Simulation summary

Within PET-OMAD-S (machine-learned potential), B2 MgAg is found to have a mean linear thermal expansion coefficient at 300 K of 23.11 10⁻⁶/K, a mean Grüneisen parameter at 300 K of 2.090, a heat capacity at constant pressure at 300 K of 49.32 J/(mol K) and an entropy at 298.15 K of 74.62 J/(mol K). In the lab, it shows a linear thermal expansion coefficient of 21 10⁻⁶/K (293 K) and a heat capacity of 50.2 J/(mol K) (298 K). Within PBEsol, quasi-harmonic to first order, at constant pressure, HfZr2S (P-6m2) is found to have a heat capacity at constant pressure at 300 K by PBEsol of 95.6 J/(mol K).